DFT results

Task: estimate the HSE06@PBE result for AlBAs2 in P-4m2 (under 2 GPa pressure).
Answer: calculated E_gap 1.3 eV

Q: What does HSE06 hybrid DFT give for K2AgP in Cmcm?
A: The calculated E_gap is 1.8 eV.

Q: What does DFT (PBE) give for antifluorite Li2Te in Fm-3m (-1.2% uniaxial strain along [111])?
A: The calculated E_gap is 2.5 eV.

Q: What does DFT (PBE) give for Zr2RuIr2Sn2 in P-4m2?
A: The calculated E_gap is 0.0 eV.